Calculated properties

Compound & Space group & Method & Remark & Result \\
\hline
AuVF6 & R-3 & r2SCAN & - & conventional cell volume (hexagonal axes, Z = 3) 328.1 Å³ \\
cubic cesium hexafluorotitanate & Fm-3m, No. 225 & r2SCAN+U & - & conventional cell volume (Z = 4) 739.1 Å³ \\
monoclinic CuLa3O5 & C2/m, No. 12 & r2SCAN & - & conventional cell volume 647.3 Å³; number of formula units Z 4; volume per atom 17.98 Å³ \\
trigonal molybdenum sulfide selenide & P-3m1, No. 164 & GFN1-xTB (tight binding) & doubtful: it relaxed to a cell whose proportions differ from the given one's by over 8% & conventional cell volume 227.9 Å³; number of formula units Z 4 \\
monoclinic C3Sc4W2Zn3 & C2/c, No. 15 & r2SCAN & - & conventional cell volume (48 atoms) 731.5 Å³ \\
NiPt & R-3m & PET-OMat-S (machine-learned potential) & - & conventional cell volume (hexagonal axes) 80.77 Å³; number of atoms in the cell 6 \\
Ag2SiTe3 & Cc & HSE06 & - & conventional cell volume 733.2 Å³; number of formula units Z 4; volume per atom 30.55 Å³ \\
monoclinic Cl4HgRb2 & P21/m, No. 11 & r2SCAN+rVV10 & - & conventional cell volume (Z = 2) 447.2 Å³; volume per atom 31.94 Å³ \\
trigonal BaMgO2 & P3121, No. 152 & r2SCAN & - & conventional cell volume 203.7 Å³; number of atoms in the cell 12 \\
K3SrSn & Cmcm & r2SCAN+rVV10 & - & conventional cell volume 1155 Å³; number of atoms in the cell 20 \\
tetragonal Pd8STe & P-4, No. 81 & HISS & - & conventional cell volume 158.5 Å³; number of formula units Z 1 \\
orthorhombic Ba2GeSi3 & Imm2, No. 44 & optB88-vdW & - & conventional cell volume 325.3 Å³; number of formula units Z 2 \\